Formula	Space group	Case	Functional	Remark	Result
Rb2Al(IO3)6	R-3, rhombohedral	-	DFT-HSE06	-	theoretical gap of one spin 4.76 eV
magnesium sesquicarbide (Mg2C3)	C2/m, monoclinic	-	DFT-r2SCAN	-	elastic constant (C11) 179 GPa; elastic constant (C12) 74.7 GPa; elastic constant (C13) 106 GPa; elastic constant (C22) 182 GPa; elastic constant (C23) 54.9 GPa; elastic constant (C33) 250 GPa
NiPtCuAl	F-43m, cubic	-	DFT-r2SCAN	-	nearest neighbours (Ni–Al) 2.54 Å; nearest neighbours (Ni–Cu) 2.54 Å; nearest neighbours (Pt–Cu) 2.54 Å
TlRuTeO6	P312, trigonal	-	DFT-r2SCAN	-	volume 16.1 Å³ per atom
RhSnS4	C2/m	-	r2SCAN+rVV10	-	unscreened plasma energy of free electrons 2.13 eV; least unscreened plasma energy over polarisations 1.48 eV; lowest plasmon 8.41 eV; sunlight absorbed by an opaque piece 66 %; daylight through a 10 nm film 59 %; width of hyperbolic range 0.07 eV
Cu2Au3Ge	P4/mmm, tetragonal	-	DFT-r2SCAN	-	field gradient Vzz (Ge) 3.57 ×10²¹ V/m²; field gradient's asymmetry (Ge) 0.00; quadrupole coupling size (Ge) 16.9 MHz; highest NQR line (Ge) 2.82 MHz
Zr6In5Sn	Immm	-	DFT-r2SCAN	-	resistivity times mean free path along worst axis 22.8 ×10⁻¹⁶ Ω m²
NaAc2FeS6	Fm-3m, cubic	-	DFT-PBEsol	-	bulk modulus 74 GPa
MgCr2F12	P-1, triclinic	-	r2SCAN+U+rVV10	-	field gradient Vzz (Mg) -0.48 ×10²¹ V/m²; field gradient's asymmetry (Mg) 0.90; quadrupole coupling size (Mg) 2.33 MHz; highest NQR line (Mg) 0.627 MHz; field gradient Vzz (Cr) 10.7 ×10²¹ V/m²; field gradient's asymmetry (Cr) 0.45
BaP3	P2_1/c, monoclinic	-	r2SCAN+SOC	-	undoped Seebeck coefficient (best conducting, 900 K) -471 μV/K; undoped Seebeck coefficient (second, 900 K) 231 μV/K; undoped Seebeck coefficient (third, 900 K) -111 μV/K
Ti5Ga3O	P63/mcm	-	DFT-r2SCAN	the magnetic order is undecided	largest atomic moment 0.38 μB; magnetisation 0.00 T; size of the spin polarisation at Fermi level 0.00 %; lead of parallel spins over the best other order -4 meV per magnetic atom
K3CaIrO6	R-3c	-	DFT-HSE06	-	theoretical least direct gap 0.95 eV
tantalum disulfide (TaS2)	P6_3/mmc, hexagonal	-	r2SCAN+rVV10	-	reflectance (450 nm) 27 %; reflectance (550 nm) 26 %; reflectance (633 nm) 25 %; reflectance (650 nm) 24 %
ordered Zr0.25Ti0.75Se2	-	Al_Ti in a sheet, 1 in 9	DFT-PBEsol	-	work function 5.57 eV
C12H20CoN2O12	C2/m, monoclinic	at 1 GPa	rVV10	-	largest spin moment on one atom 2.610 μB
TcPO5	C2/c, monoclinic	-	DFT-r2SCAN	-	energy above hull 0.0 meV/atom; cohesive energy 5.36 eV/atom; density 3.46 g/cm³